Simulation summary

formula	symmetry	case	method	remark	result
CrSi₆Ta₂	C222, #21	-	r2SCAN	-	formation energy from the elements -0.33 eV per atom
Ba2Nb3WO12	R-3m	-	r²SCAN+U	-	modulus of the W atomic spin moment with SO coupling 0.42 μB
ZrAg3	Pm-3m	on the lattice of VAg3	TM	-	N(E) within ~0.2 eV of E_F 1.395 states/eV per atom; avg. Fermi velocity v_F 2.561 10⁵ m/s
Rb2WSe4	Pnma	-	r²SCAN+rVV10	-	formation energy from the elements -0.98 eV per atom
monoclinic HfO2	P21/c	W on Hf's site next to a vacancy of Hf	r2SCAN	the host may rearrange around W_Hf–v_Hf(0); W_Hf–v_Hf can rearrange into a lower defect	metastable (0/-1) CTL above the VBM 0.47 eV
Cd₆SSe₄Te	C222, #21	-	PBEsol	-	hole eff. mass (directional harmonic avg.) 0.165 m_e
C₄RhSc₃	C2/m, #12	-	r2SCAN	-	bulk modulus K 190 GPa
ZnSiF6	P-31c	-	r2SCAN	-	main component V_zz of the EFG tensor at Zn -1.51 ×10²¹ V/m²; EFG asymmetry (Zn) 0.00; magnitude of C_Q(Zn) 4.46 MHz; position of the highest-frequency peak in the zinc NQR spectrum 1.34 MHz; main component V_zz of the EFG tensor at Si -0.152 ×10²¹ V/m²; EFG asymmetry (Si) 0.00
Ba₂NbO₆V	I4/mmm, #139	-	r²SCAN+U	-	bulk modulus K 165 GPa
F₁₀SrTe₂	C2/c, #15	-	r²SCAN+rVV10	-	Sr-projected ⟨ω_ph⟩ 110 1/cm; Te-projected ⟨ω_ph⟩ 193 1/cm; F-projected ⟨ω_ph⟩ 292 1/cm
OsSbSe	P2₁/c, #14	-	r2SCAN	-	4p orbital population per Se atom (occupied states) 4.2; VBM-referenced center of mass of the occupied Se 4p partial DOS -4.47 eV
AlBi₃S₆	P2₁/m, #11	temperature: 600, bands: hse06, carriers: holes, doping: 19	r²SCAN's bands fitted to HSE06's (with spin-orbit coupling)	-	HSE06 band gap of the underlying bands, including spin–orbit coupling 1.29 eV
TiNiZn	Cmcm	-	r2SCAN	-	bulk modulus K 155 GPa
AlGaLaZn₂	Imm2, #44	-	r2SCAN	-	cell volume per atom 19.6 Å^3/atom
Nb3Ge2	P4/mbm	-	r2SCAN	-	average Nb Bader charge 0.77 e; average Ge Bader charge -1.15 e
CaO₄V₂ (130)	C222₁, #20	terminated by CaO over 2 O, from the bulk band edges	r²SCAN+U	-	E_vac − E_VBM 3.29 eV
BC₂Ru₃Sc₆Zn₃	C2/m, #12	-	r2SCAN	-	formation energy from the elements -0.50 eV per atom
Hg3ZnS2Te2	P3m1	+2.4% biaxial strain in the (0001) plane	SevenNet-l3i5+D3(BJ) (machine-learned potential)	-	cell volume per atom 29.3 Å^3/atom
non-crystalline Si₃₀Ba₆.₉Al₃.₇O₃₃.₃N₂₆.₁	-	-	r2SCAN	a learned potential made the glass	ε_s 8.595
amorphous Si64B36 oxynitride with 56% N	-	-	r2SCAN	a learned potential made the glass	ε_s 5.127
AuBi	-	(10-10)-oriented slab, thickness ≈ 12 Å, Sb substituted for the outermost Bi	LDA	-	work function φ 4.59 eV
Nb₈Ni₃Ru	C2/m, #12	under biaxial strain of -1% in the (001) plane	PET-OMAD-S (machine-learned potential)	-	lowest zone-centre optic mode frequency (negative when imaginary) 60.71 1/cm
SrCu2Cd	R-3m	-	MACE-MPA-0 (machine-learned potential)	-	bulk modulus K 36 GPa
BaAu4As2	-	(100) film, about 12 Å thick (on the ordered crystal's own axes), with Hg for the outermost Au	PBEsol	doubtful	N(E) within ~0.2 eV of E_F 0.465 states/eV per atom
hexagonal AlN(11-20) on a HfO₂(010) (Pbca) substrate	-	-	r²SCAN+rVV10	-	W_sep 4.75 J m-2; smallest cross-interface atomic separation 1.76 Å; dipole-induced potential shift at the interface -0.910 eV
PtS2	R-3m	Pt vacancy	r²SCAN+rVV10 with HSE06 band edges	-	(-1/-2) CTL above the VBM 1.56 eV; (-1/-2) CTL below the CBM 0.20 eV
KPrSiS4	P21	-	HSE06	4f levels left out	calculated energy gap 3.66 eV
In₂Pd₃Pt₄	C2/m, #12	-	r2SCAN	-	C11 264 GPa; C12 173 GPa; C13 152 GPa; C22 242 GPa; C23 173 GPa; C33 272 GPa
As₂HgSn	I-42d, #122	-	r²SCAN+rVV10	-	reflection dip wavelength λ_dip 550 nm; reflectance R(λ_dip) 36 %
FH₄MnO₅P	P-1, #2	neutral O vacancy (V_O) (site 5 of 5), 24-atom supercell	rVV10	-	total spin moment m_s of the cell 10 μB; maximum atom-resolved spin moment 4.340 μB
LiRb₃Se₈U₃	R-3m, #166	-	r²SCAN+rVV10	-	U atomic magnetic moment μ(U) 2.01 μB
AgPSi	R3m, #160	-	r²SCAN+D4	-	cell volume per atom 20.3 Å^3/atom